Calculated properties

compound & symmetry & method & cell volume (Z = 1) [Å³] \\
\hline
Au3TaTe4 & No. 215 & LDA & 229.7 \\